DFT results

[DFT (r2SCAN)] YAgMo2O8 (silver yttrium molybdate) (P-1) (remark: has imaginary modes): most imaginary phonon frequency = -31 cm-1, highest phonon frequency = 931 cm-1, highest longitudinal phonon frequency at gamma = 931 cm-1
[r2SCAN+rVV10] Ba6OSe3S2 (C2/m) (remark: has imaginary modes): most imaginary phonon frequency = -88 cm-1, highest phonon frequency = 264 cm-1, highest longitudinal phonon frequency at gamma = 264 cm-1
[DFT (r2SCAN)] ytterbium magnesium hydride (Yb4Mg3H14) (P-62m) (remark: has imaginary modes): most imaginary phonon frequency = -119 cm-1, highest phonon frequency = 1577 cm-1, highest longitudinal phonon frequency at gamma = 1576 cm-1